DFT results

Task: estimate the r2SCAN result for IrRhB2 (P-6m2, #187).
Answer: unit cell volume (4 atoms) 41.16 Å³

Q: What does PET-OMat-S (machine-learned potential) give for SbRuF6 (R-3, #148)?
A: The cell volume V (hexagonal axes, Z = 3) is 388.4 Å³.

Task: estimate the PET-MAD-S 1.6 (machine-learned potential) result for V2Ti (I4/mmm, #139).
Answer: cell volume V 88.20 Å³ and number of formula units Z 2

Task: estimate the PBEsol result for KLi2As (R-3m).
Answer: volume of the conventional unit cell (hexagonal axes) 278.6 Å³ and number of formula units Z 3

Task: estimate the r2SCAN result for LiMgSn (F-43m).
Answer: unit cell volume (Z = 4) 298.8 Å³

Task: estimate the MACE-MPA-0+D3(BJ) (machine-learned potential) result for YOBr (yttrium oxide bromide) (R-3m, #166).
Answer: unit cell volume (hexagonal axes) 373.4 Å³, number of atoms in the cell 18 and volume per atom 20.75 Å³

Task: estimate the r2SCAN result for Mg6RuO8 (Fm-3m).
Answer: unit cell volume 602.4 Å³, number of atoms in the cell 60 and volume per atom 10.04 Å³

Task: estimate the PBE result for Ni2YLaO6 (P4/mmm, #123).
Answer: volume of the conventional unit cell 108.9 Å³, number of formula units Z 1 and volume per atom 10.89 Å³

Q: What does PBE give for WSnO5 (Pmc2_1, #26)?
A: The cell volume V is 253.6 Å³, the number of atoms in the cell is 14 and the volume per atom is 18.11 Å³.

Q: What does SevenNet-0 (machine-learned potential) give for Zn2HgMgTe4 (I-42m, #121)?
A: The volume of the conventional unit cell is 519.1 Å³, the number of formula units Z is 2 and the volume per atom is 32.44 Å³.

Q: What does PBE give for GeSiO4 (R-3m, #166)?
A: The volume of the unit cell (hexagonal axes) is 690.8 Å³ and the number of formula units Z is 6.

Task: estimate the PET-OMAD-S (machine-learned potential) result for B2 caesium chloride.
Answer: cell volume V 67.08 Å³ and number of formula units Z 1